compound; symmetry; method; remark; result
Ca4MgN; C2/m, no. 12; optB86b-vdW; -; net moment per formula unit 0.00 μB
HfZr5N3; Cmmm, no. 65; DFT (r2SCAN); -; total spin moment 0.00 μB/formula unit
Be2Br3F; P-31m, no. 162; DFT (r2SCAN); -; net magnetic moment 0.00 μB per formula unit
BeNi3S4; P-4m2, no. 115; r2SCAN+rVV10; -; magnetic moment per formula unit 0.00 μB
Pd5SbAs; P4/mmm, no. 123; DFT (r2SCAN); -; total spin moment per formula unit 0.00 μB
CsSbSe2; C2/c, no. 15; optB86b-vdW; -; magnetic moment 0.00 μB/formula unit
bixbyite gallium sesquioxide; -; hybrid DFT (HSE06); -; net moment m per formula unit 0.00 Bohr magnetons
Sc5Ti3C2; P-3m1, no. 164; DFT (PBE); -; magnetic moment 0.72 μB per formula unit
Rh3ZnB; Pm-3m, no. 221; DFT (r2SCAN); -; total magnetic moment 0.00 μB per formula unit
CsYS4; P4/nbm, no. 125; r2SCAN+rVV10; -; magnetic moment 0.00 μB per formula unit
HfTi4Nb2; R-3m, no. 166; DFT (r2SCAN); -; total spin moment 0.00 μB/formula unit
RuIr2NbO8; Cmm2, no. 35; DFT (PBE); another spin order may be lower; magnetic moment 0.57 μB/formula unit
ZnMnTeO6; P-31c, no. 163; DFT (r2SCAN); -; total magnetic moment per formula unit 0.00 μB
TiGa; Cmcm; DFT (r2SCAN); -; net magnetic moment 0.00 μB per formula unit
TaNb2B4; Immm, no. 71; DFT (r2SCAN); -; magnetic moment per formula unit 0.00 μB
CoNi2Mn; R-3m, no. 166; hybrid DFT (HSE06); another spin order may be lower; net magnetic moment 7.57 μB/formula unit